DFT results

orthorhombic HfPb2GeO8 (Imm2, #44); r2SCAN meta-GGA; volume of the unit cell: 297.6 Å³; number of atoms in the cell: 24; volume per atom: 12.40 Å³
tetragonal Hf4TaN4 (I4/m, #87); r2SCAN meta-GGA; unit cell volume: 225.0 Å³; number of formula units Z: 2
rhombohedral InIrS3 (R-3, #148); r2SCAN+rVV10; unit cell volume (hexagonal axes): 573.9 Å³; number of atoms in the cell: 30; volume per atom: 19.13 Å³
tetragonal TiW4 (I4/m, #87); vdW-DF-cx; conventional cell volume: 155.6 Å³; number of formula units Z: 2